Calculated properties

Crystal	Symmetry	System	Method	Result
ordered W0.5Mo0.5Se0.5Te1.5	P3m1	Cl_Te center (site 1 of 3), site fraction 1/12	LDA	calculated ε(lowest unoccupied) − ε(highest occupied) 0.000 eV
ordered Mg0.5Zn0.5O	P4/mmm	(001) in-plane biaxial strain of +2.4%, no out-of-plane cell relaxation	PBEsol	electron effective mass m* 0.22 m_e
La2 O9 Ti3	P-3m1	-	r2SCAN	density 5.37 g/cm3; energy above the convex hull of competing phases 60 meV per atom; cohesive energy 6.91 eV atom⁻¹
α-diplatinum silicide	-	-1% (001) biaxial strain	PBE	electronic density of states near the Fermi level (within about 0.2 eV) 0.238 states/eV per atom; mean carrier speed at the Fermi energy 11.02 10⁵ m/s; strain energy per atom 3.278 meV per atom; mean in-plane stress σ∥ (positive = tensile) -3.505 GPa
Be1 Pt2 Sc1	P4/mmm	-	r2SCAN	E_f -0.98 eV atom⁻¹
perovskite LuGaO3	-	-	LDA	volume 10.3 A^3/atom
Ag2 Ge1 Mg1 Se4	I-42m	-	r2SCAN	electron effective mass m* 0.14 m_e
Pd1 Se1 Si1	Pca21	-	r2SCAN	E_f -0.47 eV atom⁻¹